Calculated properties

compound & method & perpendicular interlayer spring constant per unit area (k$_⊥$) [GPa/nm] & interfacial shear stiffness [GPa/nm] & vertical distance between the layers' facing surface atoms [Å] \\
\hline
MgPTe$_3$ bilayer & r²SCAN+rVV10 & 36.4 & 16.6 & 3.464 \\